hexagonal Co3Pt in P63/mmc, No. 194
functional: r²SCAN
density ρ: 12.80 g/cm^3
decomposition energy ΔE_d (compound minus competing phases): 24 meV atom⁻¹
cohesion energy: 5.06 eV atom⁻¹
electronic DOS g(E_F): 0.64 per eV per atom

tetragonal KNbF6 in P42/mcm, No. 132
functional: PBE
density ρ: 2.82 g/cm^3
decomposition energy ΔE_d (compound minus competing phases): -55 meV atom⁻¹
cohesion energy: 5.03 eV atom⁻¹